A 2D slab of BiSb3SeS3Te2 was studied in DFT (PBE), where its mixing enthalpy ΔH_mix with respect to BiSb3Se4Te2 and BiSb3S4Te2 in the same 2D structure equals -1.144 meV/atom.